Computed values

[r²SCAN] TaV2Mo3 (P4/mmm): zz component of the Ta electric-field-gradient tensor in its principal axis system = 1.23 ×10²¹ V/m², electric field gradient asymmetry η at the tantalum nucleus = 0.00, magnitude of the Ta quadrupole coupling constant = 94.2 MHz, highest ν_NQR(Ta) = 20.2 MHz, zz component of the V electric-field-gradient tensor in its principal axis system = -0.36 ×10²¹ V/m², electric field gradient asymmetry η at the vanadium nucleus = 0.00
[r²SCAN] trigonal AgCuGeF₆ (P3̄1c): zz component of the Ge electric-field-gradient tensor in its principal axis system = 0.63 ×10²¹ V/m², electric field gradient asymmetry η at the germanium nucleus = 0.00, magnitude of the Ge quadrupole coupling constant = 3.00 MHz, highest ν_NQR(Ge) = 0.500 MHz, zz component of the F electric-field-gradient tensor in its principal axis system = 12.9 ×10²¹ V/m², electric field gradient asymmetry η at the fluorine nucleus = 0.42